Calculations on MnB3 (space group P-6m2) with DFT-r2SCAN yield a unit cell volume (4 atoms) of 29.32 Å³.